DFT results

When Cd₈SeTe₇ in P4̄m2, #115 is calculated with BLYP+D3(BJ), the unit-cell volume is 533.5 Å³, the number of formula units Z is 1 and the volume per atom is 33.34 Å³.

When Zr₄GeSi in P4/mcc, #124 is calculated with PET-OMat-S (machine-learned potential), the unit cell volume is 237.7 Å³, the number of atoms in the cell is 12 and the volume per atom is 19.81 Å³.

We ran PET-OMATPES (a learned potential that was trained on r2SCAN), at its own relaxed structure and not DFT's on Co₂B in I4/mcm, #140 and found that its cell volume V (12 atoms) is 103.1 Å³.

We ran PET-MAD-S 1.6 (machine-learned potential) on Pb₄SSe₃ in P4/mmm, #123 and found that its cell volume (8 atoms) is 230.9 Å³.

We ran PBEsol on ScZr2Bi in Cmcm and found that its unit-cell volume (16 atoms) is 375.6 Å³.

When Re₂S₂SeTe in Pm, #6 is calculated with r2SCAN+rVV10, the unit cell volume is 123.3 Å³, the number of atoms in the cell is 6 and the volume per atom is 20.55 Å³.

When Hg₄SnSeTe₄ in R3m, #160 is calculated with rev-vdW-DF2, the cell volume V (hexagonal axes, 30 atoms) is 840.1 Å³.

When ZnAuRh₂Ba₄ in P6̄m2, #187 is calculated with r2SCAN+rVV10, the cell volume V (8 atoms) is 297.8 Å³ and the volume per atom is 37.23 Å³.

We ran r²SCAN on Ni2TaSi in P63mc and found that its cell volume V (Z = 20) is 988.0 Å³ and its volume per atom is 12.35 Å³.

When As₂OSeS in C2/m, #12 is calculated with r2SCAN+D3(BJ), the volume of the unit cell is 396.9 Å³, the number of atoms in the cell is 20 and the volume per atom is 19.85 Å³.

When MoAs in Cmcm is calculated with AM05, the unit cell volume (8 atoms) is 128.3 Å³.

We ran PBE on Y2ScAlN4 in I4/mmm and found that its unit cell volume is 203.9 Å³, its number of formula units Z is 2 and its volume per atom is 12.75 Å³.

We ran r2SCAN+D3(BJ) on C2H6N10O2 in P-1 and found that its cell volume V is 173.8 Å³ and its number of atoms in the cell is 20.

We ran PBEsol on ZrHfLi₄Na₄O₈ in P1̄, #2 and found that its unit cell volume is 215.1 Å³ and its number of formula units Z is 1.

We ran r²SCAN on orthorhombic PtGe and found that its cell volume is 131.4 Å³, its number of atoms in the cell is 8 and its volume per atom is 16.43 Å³.

When Fe6Co3Sn7 in R-3m is calculated with PBE, the conventional cell volume (hexagonal axes, Z = 3) is 794.4 Å³.

We ran LDA on MoZrN₂ in P3̄m1, #164 and found that its volume of the unit cell is 42.70 Å³, its number of atoms in the cell is 4 and its volume per atom is 10.68 Å³.

When Pb₂Fe in Fmmm, #69 is calculated with r²SCAN, the unit cell volume is 549.5 Å³ and the number of formula units Z is 8.

We ran PBE on V₆NbHf₂ in I4₁/amd, #141 and found that its volume of the unit cell is 573.5 Å³ and its number of formula units Z is 4.

We ran r²SCAN on TcAl4 in Cm and found that its conventional cell volume (Z = 6) is 453.6 Å³ and its volume per atom is 15.12 Å³.

When PtRh₂Cr in C2/m, #12 is calculated with r²SCAN, the conventional cell volume is 111.3 Å³, the number of atoms in the cell is 8 and the volume per atom is 13.91 Å³.

We ran PBEsol on CaNb2O5 in Pmmn and found that its volume of the unit cell is 215.7 Å³ and its number of formula units Z is 2.

We ran r2SCAN+rVV10 on half-Heusler TiCoSb in F-43m and found that its cell volume V (12 atoms) is 198.7 Å³ and its volume per atom is 16.56 Å³.

When Ga₂Y₆S₃ in C2/m, #12 is calculated with r²SCAN, the unit cell volume is 540.8 Å³, the number of formula units Z is 2 and the volume per atom is 24.58 Å³.